With r2SCAN+rVV10, we obtain for AgRuO(PO4) (space group C2/m) a volume of the conventional unit cell of 363.2 Å³ and a number of atoms in the cell of 32. With DFT-r2SCAN, we obtain for Fr2PdF5 (space group P4/mmm) a volume of the conventional unit cell (8 atoms) of 185.2 Å³. Calculations on TaNbN2 (space group P3m1) with MACE-MPA-0 (machine-learned potential) yield a volume of the conventional unit cell of 51.02 Å³ and a number of atoms in the cell of 4. Calculations on Cr2RhPt (space group No. 65) with TM (remark: not the ground state; doubtful) yield a volume of the conventional unit cell of 102.7 Å³ and a number of atoms in the cell of 8. Calculations on Ag2HgSnTe3S (space group No. 8) with r2SCAN+rVV10 yield a volume of the conventional unit cell of 491.4 Å³ and a number of formula units Z of 2. Calculations on HfZr2TiO8 (space group No. 21) with DFT-PBEsol yield a volume of the conventional unit cell of 321.5 Å³, a number of formula units Z of 2 and a volume per atom of 13.40 Å³. Calculations on L12 Pd3Pt with SevenNet-0 (machine-learned potential) yield a volume of the conventional unit cell of 61.97 Å³, a number of formula units Z of 1 and a volume per atom of 15.49 Å³. With DFT-r2SCAN, we obtain for Ca2Tc3O8 (space group No. 12) a volume of the conventional unit cell of 328.4 Å³ and a number of atoms in the cell of 26. With DFT-r2SCAN, we obtain for K2Na2ZrS3Se (space group No. 8) (remark: doubtful: the cells may differ in a second way, such as a distortion that only some of them made, so their differences needn't come from the stated change) a volume of the conventional unit cell (Z = 2) of 636.9 Å³. With r2SCAN+rVV10, we obtain for ordered AuTe0.5S0.5 (space group No. 8) a volume of the conventional unit cell of 193.8 Å³, a number of atoms in the cell of 8 and a volume per atom of 24.22 Å³. With PET-MAD-S 1.6 (machine-learned potential), we obtain for SnSiO4 (space group No. 65) a volume of the conventional unit cell of 118.5 Å³ and a number of formula units Z of 2. Calculations on MgHg3SeTe2S (space group Pm) with PET-OMat-S (machine-learned potential) yield a volume of the conventional unit cell of 256.1 Å³ and a number of formula units Z of 1. With PET-MAD-S 1.6 (machine-learned potential), we obtain for GaAlAs2 (space group No. 31) a volume of the conventional unit cell of 183.0 Å³ and a number of formula units Z of 2. Calculations on ScHf2Pt3 (space group No. 123) with DFT-HSE06 yield a volume of the conventional unit cell of 111.5 Å³ and a number of formula units Z of 1. Calculations on DyMg5CuAg3 (space group No. 99) with DFT-r2SCAN yield a volume of the conventional unit cell of 193.4 Å³ and a number of formula units Z of 1. Calculations on ordered HfS1.5Se0.5 (space group No. 8) with vdW-DF-cx yield a volume of the conventional unit cell (12 atoms) of 264.1 Å³. With SevenNet-0 (machine-learned potential), we obtain for CdHg2ZnS4 (space group I-42m) a volume of the conventional unit cell of 401.1 Å³, a number of formula units Z of 2 and a volume per atom of 25.07 Å³. With DFT-PBEsol, we obtain for Cr2Mn (space group No. 63) a volume of the conventional unit cell of 130.7 Å³ and a number of atoms in the cell of 12. Calculations on La2W2O9 (space group No. 14) with r2SCAN+U yield a volume of the conventional unit cell (Z = 4) of 692.6 Å³. Calculations on WReS4 (space group No. 187) with rev-vdW-DF2 yield a volume of the conventional unit cell of 107.0 Å³ and a number of formula units Z of 1. With HSEsol, we obtain for Cd16Zn16TeSe31 (space group No. 44) a volume of the conventional unit cell (Z = 2) of 3222 Å³ and a volume per atom of 25.17 Å³. Calculations on Ru2AlGe (space group P4/mmm) with DFT-r2SCAN yield a volume of the conventional unit cell (4 atoms) of 53.14 Å³. Calculations on PtNi3Cu3Al (space group No. 160) with DFT-HSE06 yield a volume of the conventional unit cell (hexagonal axes) of 287.6 Å³ and a number of formula units Z of 3. Calculations on ThTeO4 (space group Pca21) with r2SCAN+rVV10 yield a volume of the conventional unit cell (Z = 4) of 347.8 Å³.